Within DFT-r2SCAN, Si(111) covered by HfSn is found to have an interfacial energy per unit area (γ_int) of 0.44 J m-2.